crystal & symmetry & method & result \\
\hline
tungsten diphosphide & Immm & HSEsol & volume of the unit cell (12 atoms) 173.8 Å³ \\
Si$_9$Ge$_3$N$_{16}$ & P1 & GGA-PBEsol & volume of the unit cell 307.5 Å³; number of formula units Z 1; volume per atom 10.98 Å³ \\
MgPb$_2$ZnSe$_4$ & I$\bar{4}$ & r2SCAN meta-GGA & volume of the unit cell (16 atoms) 494.4 Å³ \\
ZrTa$_2$C$_3$ & P$\bar{3}$m1 & GGA-PBEsol & volume of the unit cell 68.76 Å³; number of formula units Z 1 \\